Computed values

Al<sub>4</sub>O<sub>15</sub>Sc<sub>2</sub>Sr<sub>6</sub> [C2], Li<sub>Sr</sub> defect, site 4c at 0.17 0.53 0.5
functional: DD-RSH-CAM
(+/0) donor level above the valence band: 1.93 eV
(+/0) donor level below the conduction band: 5.53 eV
(0/-) acceptor level above the valence band: 2.20 eV
(0/-) acceptor level below the conduction band: 5.25 eV